According to r2SCAN meta-GGA, Rh$_{2}$MgK$_{2}$O$_{6}$ in R$\bar{3}$, No. 148 has a field gradient Vzz (K) of -5.11 ×10²¹ V/m², a field gradient's asymmetry (K) of 0.00, a quadrupole coupling size (K) of 7.45 MHz, a highest NQR line (K) of 3.73 MHz, a field gradient Vzz (Mg) of 0.73 ×10²¹ V/m² and a field gradient's asymmetry (Mg) of 0.00.
At the r2SCAN meta-GGA level, RhPdF$_{6}$ in R$\bar{3}$, No. 148 shows a field gradient Vzz (Rh) of -6.02 ×10²¹ V/m², a field gradient's asymmetry (Rh) of 0.70, a field gradient Vzz (F) of 18.4 ×10²¹ V/m² and a field gradient's asymmetry (F) of 0.69.
At the r2SCAN meta-GGA level, ZnTi$_{4}$C$_{2}$As in P$\bar{6}$m2, No. 187 shows a field gradient Vzz (Zn) of -10.2 ×10²¹ V/m², a field gradient's asymmetry (Zn) of 0.00, a quadrupole coupling size (Zn) of 30.1 MHz, a highest NQR line (Zn) of 9.03 MHz, a field gradient Vzz (C) of 0.16 ×10²¹ V/m² and a field gradient's asymmetry (C) of 0.00.
According to r2SCAN meta-GGA, Pd$_{4}$RuY$_{5}$ in P4/mmm, No. 123 has a field gradient Vzz (Ru) of 3.21 ×10²¹ V/m², a field gradient's asymmetry (Ru) of 0.00, a quadrupole coupling size (Ru) of 35.7 MHz and a highest NQR line (Ru) of 10.7 MHz.
At the r2SCAN meta-GGA level, YSbO4 in C2/c shows a field gradient Vzz (Y) of -7.75 ×10²¹ V/m², a field gradient's asymmetry (Y) of 0.06, a field gradient Vzz (Sb) of -8.90 ×10²¹ V/m², a field gradient's asymmetry (Sb) of 0.60, a quadrupole coupling size (Sb) of 117 MHz and a highest NQR line (Sb) of 33.0 MHz.
At the r²SCAN+rVV10 level, Cu$_{2}$K$_{3}$RbAs$_{2}$ in Pm, No. 6 shows a field gradient Vzz (Rb) of -3.80 ×10²¹ V/m², a field gradient's asymmetry (Rb) of 0.20, a quadrupole coupling size (Rb) of 12.3 MHz, a highest NQR line (Rb) of 6.18 MHz, a field gradient Vzz (Cu) of -8.95 ×10²¹ V/m² and a field gradient's asymmetry (Cu) of 0.02.
At the r²SCAN+rVV10 level, Ta$_{3}$S$_{2}$ in I4/mmm, No. 139 shows a field gradient Vzz (S) of 2.62 ×10²¹ V/m², a field gradient's asymmetry (S) of 0.00, a quadrupole coupling size (S) of 4.40 MHz and a highest NQR line (S) of 2.20 MHz.
According to r2SCAN meta-GGA, Ir$_{3}$Fe in Pm$\bar{3}$m, No. 221 has a field gradient Vzz (Fe) of 0.75 ×10²¹ V/m² and a field gradient's asymmetry (Fe) of 0.00.